{"formula": "CsInTe2", "sg": "I-42d", "xc": "r2SCAN", "volume of the conventional unit cell (Z = 4) [Å³]": 709.8}
{"formula": "NbBa₃O₆", "sg": "P1", "xc": "r2SCAN", "volume of the conventional unit cell [Å³]": 175.0, "number of atoms in the cell": 10, "volume per atom [Å³]": 17.50}
{"formula": "rhombohedral KIO3", "sg": "R3m", "xc": "RPBE", "remark": "it relaxed far from the starting structure", "volume of the conventional unit cell (hexagonal axes) [Å³]": 333.9, "number of atoms in the cell": 15}
{"formula": "NbTiO₄", "sg": "I4̄m2", "xc": "CHGNet 0.3.0 (machine-learned potential)", "volume of the conventional unit cell [Å³]": 151.6, "number of atoms in the cell": 12, "volume per atom [Å³]": 12.63}
{"formula": "Zn₃Hf", "sg": "Pm3̄m", "xc": "PBEsol", "volume of the conventional unit cell (Z = 1) [Å³]": 62.75, "volume per atom [Å³]": 15.69}
{"formula": "Mg4HgS5", "sg": "Cmc21", "xc": "HSE06", "volume of the conventional unit cell [Å³]": 932.4, "number of atoms in the cell": 40}
{"formula": "TiPt9Cu2", "sg": "P4/mmm", "xc": "MACE-MPA-0 (machine-learned potential)", "volume of the conventional unit cell (12 atoms) [Å³]": 178.9}
{"formula": "NiCu₃RuCoW₂", "sg": "C2/m", "xc": "HSE06", "remark": "doubtful", "volume of the conventional unit cell (16 atoms) [Å³]": 207.3}
{"formula": "AgCaF₆", "sg": "C2/m", "xc": "r2SCAN", "volume of the conventional unit cell (16 atoms) [Å³]": 207.2}
{"formula": "AuO2", "sg": "I41/amd", "xc": "PBEsol", "volume of the conventional unit cell (12 atoms) [Å³]": 164.2}
{"formula": "CuPdYLa", "sg": "Amm2", "xc": "optB88-vdW", "volume of the conventional unit cell (Z = 2) [Å³]": 189.4}
{"formula": "Al₅Ba₃KSiO₁₂Te", "sg": "P2", "xc": "r2SCAN", "volume of the conventional unit cell [Å³]": 869.4, "number of atoms in the cell": 46}